DFT-PBEsol predicts that SrH4O2Br2 (space group C2/m) has an average distance from Br to its 2 nearest neighbors of 2.279 angstrom.